Calculated properties

LuRhF7 (P21) / HSE / calculated band gap 2.27 eV
KTlHgF6 (P312) / r²SCAN / calculated band gap 2.85 eV
SrLuAgSe3 (Cmcm) / r²SCAN+D3(BJ)-ATM / calculated band gap 1.77 eV
Na2BePbP2 (P3m1) / HSE / calculated band gap 0.86 eV
beryllium sulfide (F-43m) / dielectric-dependent hybrid r²SCAN / calculated band gap 4.77 eV [observed: band gap = 5.5 eV]
RuBiAs (P21/c) / HSE / calculated band gap 0.00 eV
TiNbMoCo (Imm2), (010) surface, 4.3 Å film / r²SCAN / calculated band gap 0.00 eV
cubic boron arsenide, +5.4% shear strain between [110] and [001] / HSE / calculated band gap 1.52 eV [observed: unstrained BAs (zincblende, F-43m): band gap = 1.82 eV]
Hf3Sb (Pm-3n) / HSE / calculated band gap 0.00 eV
LaYSbAs (R3m) / HSE / calculated band gap 0.00 eV